First-principles data

[DFT (r2SCAN)] Ce2Ni3Si4Zn (#115): bare plasma frequency ωpl = 2.45 eV, √⟨v_F²⟩ = 2.30 ×10⁵ m/s, λ × ρ0 = 22.4 ×10⁻¹⁶ Ω m², lowest free-carrier plasma energy = 1.77 eV, highest plasma frequency ωp in any direction = 2.72 eV, resistivity–mean free path product along the best axis = 19.1 ×10⁻¹⁶ Ω m²
[r2SCAN with HSE06 band edges] FePt3 on ZnO(10-10) (remark: this method failed its lab check): barrier height ΦBn = 0.41 eV, barrier height ΦBp = 2.09 eV
[HLE17] BaCa2S3 (#164): computed band-gap energy = 2.99 eV
[hybrid DFT (HSE06)] As2Se3 (R-3m): computed band-gap energy = 0.81 eV [experiment: As2Se3 (amorphous): optical gap 1.77 eV]
[rVV10] Sr4AgAs (P2/m), on the lattice of Ba4AgAs: lowest Γ-point phonon frequency excluding acoustic modes (imaginary reported as negative) = 36.15 cm^-1
[DFT (r2SCAN)] Sr2PdGa3 (P-6m2) (remark: metallic, and in good metals electrons carry most of the heat): electronic thermal conductivity LσT at 300 K (Wiedemann–Franz) = 24 W/m·K, bulk modulus divided by modulus of rigidity = 2.08, P-wave velocity VP = 3.93 km s⁻¹, shear sound velocity = 2.13 km s⁻¹, average sound speed v_avg = 2.37 km s⁻¹, θ_Debye = 241 K, theoretical minimum κL = 0.53 W/m·K
[rev-vdW-DF2] BrCl3H8La4 (#6): directionally averaged hole effective mass (harmonic mean) = 0.549 m0, mixing enthalpy with respect to R-3m LaH2Br and R-3m LaH2Cl = 0.669 meV per atom
[r2SCAN+rVV10 and r2SCAN] GaInSe2Te2Zn (#5): strongest IR peak position = 198 cm^-1, band strength A of the most intense IR absorption = 234 km/mol, total IR intensity = 1186 km/mol, highest polar LO phonon frequency = 250 cm^-1
[DFT (r2SCAN)] Ba3MgRh2O9 (P63/mmc), at 300 K: phonon thermal conductivity (κph) = 3.8 W/m·K, lattice thermal conductivity without isotope scattering = 3.8 W/m·K, lattice thermal conductivity of a polycrystal with 100 nm grains = 2.7 W/m·K, thermal diffusivity α (lattice only) = 1.5 mm²/s, volumetric heat capacity at constant volume = 2.50 MJ/(m³ K), heat-capacity-weighted mean anharmonic linewidth relative to frequency (%) = 1.7
[r2SCAN+rVV10] F2I2O6Sn (#4): mean Sn on-site force constant = 452 N/m, mean I on-site force constant = 584 N/m, mean O on-site force constant = 234 N/m, mean F on-site force constant = 117 N/m
[r2SCAN+rVV10] RbNaTeCl6 (P312): ΔHf = -1.44 eV per atom
[DFT-PBEsol] Cr5V3(110) slab (#123), t_film = 4.0 Å: DOS near EF (about ±0.2 eV) = 1.792 states/eV per atom